Q: What does DFT-r2SCAN give for TaWCrMn (F-43m)?
A: The N(E_F) including spin-orbit coupling is 0.16 per eV per atom and the cohesive energy per atom with spin-orbit coupling (SOC) is 5.41 eV atom⁻¹.